Calculated properties

rhombohedral RbNa2Au3Sb2 (space group R-3m, rhombohedral) was studied in SevenNet-l3i5+D3(BJ) (machine-learned potential), where its volume per atom equals 26 Å³ per atom.
Y3FeC4 (space group Immm) was studied in DFT-r2SCAN, where its 4d orbital population per Y atom (occupied states) equals 2.0, its Y 4d-band center vs. EF (occupied states) equals -3.16 eV, its 3d orbital population per Fe atom (occupied states) equals 6.5, its Fe 3d-band center vs. EF (occupied states) equals -3.07 eV, its 2p orbital population per C atom (occupied states) equals 3.3 and its C 2p-band center vs. EF (occupied states) equals -4.30 eV.
A defect pair of interstitial H and substitutional Zn on the Ga site in CuAu-I ordered InGaAs2 (space group P-4m2, tetragonal) (atomically ordered alloy) was studied in DFT-HSE06, where its binding energy of the complex for EF at the VBM (isolated defects minus complex) equals 0.68 eV, its binding energy of the complex for EF at midgap (isolated defects minus complex) equals 0.68 eV, its binding energy of the complex for EF at the CBM (isolated defects minus complex) equals 0.68 eV and its binding energy of the complex for neutral pair from neutral constituents (isolated defects minus complex) equals 1.31 eV.
rhombohedral SrCa2Pd6Pt3 (space group R-3m, rhombohedral) was studied in DFT-r2SCAN, where its Vzz(Sr) equals 8.81 ×10²¹ V/m², its quadrupole asymmetry parameter for strontium equals 0.00, its magnitude of the Sr quadrupole coupling constant equals 65.0 MHz, its highest Sr NQR frequency equals 10.8 MHz, its Vzz(Ca) equals 0.59 ×10²¹ V/m² and its quadrupole asymmetry parameter for calcium equals 0.00.
Within HSEsol, monoclinic Sr7CdGa16Te16Se16 (space group P2, monoclinic) is found to have a theoretical E_gap of 1.7 eV.
triclinic Sr3La(CN2)2F5 (space group P1, triclinic) was studied in r²SCAN+rVV10, where its net magnetic moment μ equals 0.0 μB/atom.
Within r²SCAN+rVV10, triclinic C10H6CoN6NaO8 (space group P-1, triclinic) is found to have a second-order elastic constant C44 of 22.8 GPa, a second-order elastic constant C55 of 19.3 GPa, a second-order elastic constant C66 of 14.3 GPa, a second-order elastic constant C14 of -1.5 GPa, a second-order elastic constant C15 of -6.7 GPa and a second-order elastic constant C16 of 5.9 GPa.
tetragonal Cd3BeTe4 (space group I-42m, tetragonal) (temperature: 300, bands: hse06, carriers: electrons, doping: 19) was studied in strained cells' stresses (r²SCAN+rVV10), where its P-wave modulus (AMSET input) equals 71 GPa.
Within BLYP, tetragonal Na2ZnF4 (space group I4/mmm, tetragonal) is found to have a volume per atom of 14 Å³ per atom.
Within DFT-HSE06, Na6ZrO5 (space group I4mm) is found to have a theoretical E_gap of 4.1 eV.
Within DFT-r2SCAN, ScInGa2S6 (space group Imm2) is found to have a volume per atom of 22 Å³ per atom.
Within DFT-r2SCAN, orthorhombic Sr2Cu5Ge3 (space group Ibam, orthorhombic) is found to have a 3d orbital population per Cu atom (occupied states) of 9.8, a Cu 3d-band center vs. EF (occupied states) of -3.10 eV, a 4s orbital population per Ge atom (occupied states) of 1.6, a Ge 4s-band center vs. EF (occupied states) of -8.52 eV, a 4p orbital population per Ge atom (occupied states) of 3.6 and a Ge 4p-band center vs. EF (occupied states) of -2.70 eV.
monoclinic Ca5Cu6O12 (space group P2/c, monoclinic) was studied in DFT-r2SCAN (remark: has imaginary modes; without LO-TO splitting), where its maximum zone-center phonon frequency (no LO-TO splitting) equals 667 cm-1.
rhombohedral AlSn4Sb5 (space group R3m, rhombohedral) was studied in r²SCAN+rVV10, where its electron effective mass equals 0.52 m_e.
Within DFT-r2SCAN, a (130) slab of orthorhombic BaAgScTe3 (space group Cmcm, orthorhombic) is found to have a surface IP of 4.3 eV.
Within DFT-HSE06, monoclinic Li2Pb3NpS6 (space group C2/m, monoclinic) is found to have a theoretical E_gap of 2.0 eV.
Within DFT-PBEsol, ZrVCSi (space group P-3m1) is found to have a volume per atom of 13 Å³ per atom.
trigonal CaHf4TiCo4NiSb6 (space group P3m1, trigonal) (temperature: 300) was studied in Boltzmann equation in PET-MAD, on a structure that the potential relaxed and DFT didn't, where its off-diagonal share of the lattice thermal conductivity at 300 K in an MLIP-based BTE calculation equals 3.09 %, its 4-phonon scattering normalised by total scattering for heat-transporting modes at 300 K (phonon Boltzmann equation, MLFF) equals 3.3 %, its phonon mean free path at 50% cumulative lattice thermal conductivity at 300 K (BTE, machine-learning potential) equals 41.9 nm, its κph(300 K) along a from Boltzmann transport with a machine-learned force field equals 7.01 W/(m·K), its κ_lat along the b axis at 300 K from the phonon Boltzmann equation with a machine-learned potential equals 7.01 W/(m·K) and its c-axis lattice thermal conductivity at 300 K from the Boltzmann transport equation with a machine-learned potential equals 2.60 W/(m·K).
Within r²SCAN+U, orthorhombic Mg2VO3 (space group Immm, orthorhombic) (temperature: 300) (remark: without scattering by spins) is found to have a phonon thermal conductivity κph in the direction where it is highest, from the Boltzmann equation with r2SCAN+U at 300 K of 38.71 W/(m·K), a κl,avg (300 K, isotopically pure, BTE, r²SCAN+U) of 36.17 W/(m·K), a r2SCAN+U phonon thermal conductivity in the a direction at 300 K from Boltzmann transport theory of 38.71 W/(m·K), a κ_lat,b (300 K, BTE, r²SCAN+U) of 33.57 W/(m·K) and a r²SCAN+U Boltzmann transport lattice thermal conductivity κ_lat along [001] at 300 K of 30.76 W/(m·K).
Within DFT-r2SCAN, tetragonal K2MgGeSe4 (space group I-42m, tetragonal) (remark: doubtful) is found to have a directionally averaged hole effective mass (harmonic mean) of 1.264 m_e.
orthorhombic Ba2SiAs3 (space group Cmce, orthorhombic) was studied in r²SCAN+rVV10, where its theoretical E_gap equals 0.0 eV.
Within DFT-r2SCAN, monoclinic CuHfVO5 (space group P21/c, monoclinic) is found to have a ρ of 7.27 g/cm³, a formation energy ΔEcp relative to the most competing phases of 71 meV/atom and an E_coh of 6.20 eV per atom.
monoclinic BaPt2Ge2 (space group C2/m, monoclinic) was studied in DFT-r2SCAN, where its free-carrier plasma energy without interband screening equals 3.00 eV, its smallest principal Drude plasma energy ħω_p equals 2.82 eV, its lowest bulk plasmon energy equals 12.24 eV, its solar absorptivity of the opaque material equals 54 %, its light transmittance τv of a 10 nm layer equals 28 % and its spectral width of the indefinite-permittivity range equals 0.00 eV.
monoclinic Y3Bi5O4 (space group C2, monoclinic) was studied in DFT-HSE06, where its formation energy equals -1.5 eV per atom.
orthorhombic Na2Ba4Ru2O11 (space group Amm2, orthorhombic) was studied in DFT-r2SCAN, where its splitting between the top valence band and the next same-spin band equals 0.00 eV.
Within DFT-r2SCAN, the (10-10) surface of Hf3Nb2Ga3 (space group P63/mcm) is found to have a work function Φ of 4.8 eV.
Within DFT-r2SCAN, orthorhombic Zr2O (space group Pnnm, orthorhombic) is found to have a L* (CIELAB colour) of 73, a colour parameter a* of 1, a CIELAB b* (+ yellow, − blue) of 2 and a CIE 1976 a,b chroma of 2.
Within DFT-PBEsol, trigonal TiCo2As2 (space group P-3m1, trigonal) (uniaxially strained by +1.5% along [1-100]) is found to have a density of states N(E) averaged over approximately EF ± 0.2 eV of 0.810 states/eV per atom, an E(ε) − E(0) of 1.329 meV/atom and a uniaxial normal stress (compression negative) of 2.094 GPa.
Within r²SCAN+rVV10, a neutral Zn vacancy in MgCdZn2Te4 (space group I-42m) is found to have a change in total cell magnetization due to one vacancy of 0.00 μB.
Within r²SCAN + SOC, holes in GeF2 (space group Pnma) is found to have a Seebeck coefficient at 300 K and a carrier concentration of 1e+18 cm⁻³ of 770 μV/K, a Seebeck coefficient at 300 K and a carrier concentration of 1e+19 cm⁻³ of 572 μV/K, a Seebeck coefficient at 300 K and a carrier concentration of 1e+20 cm⁻³ of 375 μV/K and a Seebeck coefficient at 300 K and a carrier concentration of 1e+21 cm⁻³ of 188 μV/K.
hexagonal RbTlY2S4 (space group P-6m2, hexagonal) was studied in r²SCAN+rVV10, where its formation energy relative to the convex hull equals 1 meV/atom, its E_coh equals 4.98 eV per atom, its ρ equals 4.70 g/cm³ and its SOC-corrected formation energy equals -1.938 eV per atom.
tetragonal LaMgZnGa2 (space group I-4m2, tetragonal) was studied in DFT-r2SCAN, where its Im ε_inter at ħω = 3 eV equals 16 and its Im ε_inter at ħω = 5 eV equals 7.1.